Calculated properties

Task: estimate the AM05 result for Ba2OsBiO6 (R-3) (remark: not the ground state).
Answer: conventional cell volume (hexagonal axes) 457.6 Å³ and number of atoms in the cell 30

Task: estimate the PET-OMAD-S (machine-learned potential) result for Al₂LaSi₂ (P4/mmm).
Answer: volume of the unit cell (5 atoms) 93.57 Å³

Q: What does r2SCAN give for NNb₃ (P-6m2)?
A: The unit cell volume (4 atoms) is 59.74 Å³.

Task: estimate the LAK result for SrRuSn3 (I4mm).
Answer: unit cell volume (Z = 2) 271.4 Å³ and volume per atom 27.14 Å³

Task: estimate the r2SCAN+D3(BJ) result for CuLaSe₃Sr (P2₁/m).
Answer: volume of the conventional unit cell 324.9 Å³ and number of formula units Z 2

Task: estimate the r2SCAN result for MoO₄Ra (I4₁/amd).
Answer: unit-cell volume (Z = 4) 488.6 Å³ and volume per atom 20.36 Å³

Q: What does r2SCAN give for strontium peroxide (Immm)?
A: The unit-cell volume (Z = 2) is 91.26 Å³.

Q: What does r2SCAN give for Rb2K2Ag2AsP (Pm)?
A: The unit-cell volume (8 atoms) is 244.3 Å³.

Task: estimate the LAK result for Ba2MoWO6 (Fm-3m).
Answer: conventional cell volume 561.3 Å³ and number of formula units Z 4

Q: What does r2SCAN+rVV10 give for BaMgPF (P4/nmm)?
A: The conventional cell volume (8 atoms) is 174.5 Å³.

Task: estimate the PET-OMat-S+D3(BJ) (machine-learned potential) result for alpha-lead(II) oxide.
Answer: cell volume V 80.35 Å³, number of atoms in the cell 4 and volume per atom 20.09 Å³

Q: What does LDA give for TiTaSTe3 (P3m1)?
A: The volume of the unit cell (6 atoms) is 140.3 Å³ and the volume per atom is 23.38 Å³.

Task: estimate the r2SCAN+U result for ferric oxide (Pnnm).
Answer: volume of the unit cell 129.5 Å³ and number of atoms in the cell 10

Q: What does r2SCAN+rVV10 give for Cu₂Ni₃Se₈ (C2/m)?
A: The unit-cell volume (Z = 2) is 472.4 Å³.

Q: What does HSE06 give for F₄SbTl (C2)?
A: The unit cell volume (12 atoms) is 261.9 Å³ and the volume per atom is 21.82 Å³.

Task: estimate the r2SCAN result for Ga₃Sb₃Se₂Te₄ (P-1).
Answer: cell volume (12 atoms) 335.9 Å³ and volume per atom 27.99 Å³